Computed values

Task: estimate the DFT-HSE06 result for MgCdZnTe3 (space group P63mc).
Answer: calculated band gap 1.89 eV

Q: What does HSE06 + SOC give for electrons in HgGa4As4Se (space group R3m)?
A: The Seebeck coefficient at 600 K (doping 1e+18 per cm³) is -234 μV/K and the Seebeck coefficient at 600 K (doping 1e+19 per cm³) is -88 μV/K.

Q: What does DFT-r2SCAN give for MgCu2-type SrAl2 (space group Fd-3m)?
A: The highest phonon frequency is 289 cm-1, the mean phonon frequency is 168 cm-1, the Debye temperature of the mean phonon frequency is 322 K, the widest phonon gap is 7 cm-1, the zero point energy is 31.2 meV/atom and the isochoric specific heat at 298 K is 0.498 J/(g K).

Q: What does r2SCAN+rVV10 give for MnPt(110) with a MgPd(110) overlayer?
A: The work of separation is 2.86 J/m², the shortest distance across is 2.56 Å and the contact potential is -0.47 eV.